Compound & Space group & Method & Result \\
\hline
Ni₇Au & Fm3̄m & r2SCAN meta-GGA & unit cell volume 369.0 Å³; number of atoms in the cell 32 \\
AuI2Br & C2/m & r²SCAN+rVV10 & unit cell volume (Z = 4) 605.8 Å³ \\